Calculated properties

When NaMgMnCl₆ (C2/c, no. 15) is calculated with r²SCAN+U, the average volume of sodium atoms by Bader partitioning is 9.8 Å3, the average volume of magnesium atoms by Bader partitioning is 5.5 Å3, the average volume of manganese atoms by Bader partitioning is 9.6 Å3 and the average volume of chlorine atoms by Bader partitioning is 31.2 Å3. We ran r²SCAN+rVV10 on C₁₃H₃BBr₆F₂N₂S (P1̄, no. 2) and found that its average volume of fluorine atoms by Bader partitioning is 15.7 Å3.